DFT results

| Compound | Symmetry | Functional | Result |
|---|---|---|---|
| orthorhombic Cr2Mo3O12 | Pbcn | r2SCAN+U | mean atoms-in-molecules (AIM) basin volume for Cr 7.6 Å^3; mean atoms-in-molecules (AIM) basin volume for Mo 11.4 Å^3; mean atoms-in-molecules (AIM) basin volume for O 17.2 Å^3 |
| Mg2MnN2 | C2/m | r2SCAN | mean atoms-in-molecules (AIM) basin volume for Mg 5.1 Å^3; mean atoms-in-molecules (AIM) basin volume for Mn 16.5 Å^3; mean atoms-in-molecules (AIM) basin volume for N 16.2 Å^3 |
| Na2PmAcSe4 | P2/m | r2SCAN+rVV10 | mean atoms-in-molecules (AIM) basin volume for Na 9.9 Å^3; mean atoms-in-molecules (AIM) basin volume for Pm 19.6 Å^3; mean atoms-in-molecules (AIM) basin volume for Ac 25.1 Å^3; mean atoms-in-molecules (AIM) basin volume for Se 40.4 Å^3 |
| Ba2PO3N | Pnma | r2SCAN | mean atoms-in-molecules (AIM) basin volume for Ba 23.4 Å^3; mean atoms-in-molecules (AIM) basin volume for P 3.1 Å^3; mean atoms-in-molecules (AIM) basin volume for O 15.1 Å^3; mean atoms-in-molecules (AIM) basin volume for N 17.2 Å^3 |
| LaTaRu | P4/nmm | r2SCAN | mean atoms-in-molecules (AIM) basin volume for La 25.1 Å^3; mean atoms-in-molecules (AIM) basin volume for Ta 17.0 Å^3; mean atoms-in-molecules (AIM) basin volume for Ru 27.3 Å^3 |
| Ti3WC4 | R-3m | r2SCAN | mean atoms-in-molecules (AIM) basin volume for Ti 7.8 Å^3; mean atoms-in-molecules (AIM) basin volume for W 11.0 Å^3; mean atoms-in-molecules (AIM) basin volume for C 11.8 Å^3 |
| LaRhZn2 | Cmcm | r2SCAN | mean atoms-in-molecules (AIM) basin volume for La 22.1 Å^3; mean atoms-in-molecules (AIM) basin volume for Rh 21.3 Å^3; mean atoms-in-molecules (AIM) basin volume for Zn 17.5 Å^3 |
| SrAgAs | I41md | r2SCAN+rVV10 | mean atoms-in-molecules (AIM) basin volume for Sr 19.8 Å^3; mean atoms-in-molecules (AIM) basin volume for Ag 24.9 Å^3; mean atoms-in-molecules (AIM) basin volume for As 30.5 Å^3 |